Crystal & Space group & Case & Theory & Remark & Formation energy (E$_{F}$ = E$_{g}$/2) [eV] \\
\hline
NaBS$_{2}$O$_{8}$ & P2/c & O vacancy, 4g position, fractional coordinates 0.33, 0.34, 0.81, growth environment where the defect forms most readily & r2SCAN with HSE06 band edges & further charges may be stable & 1.51 \\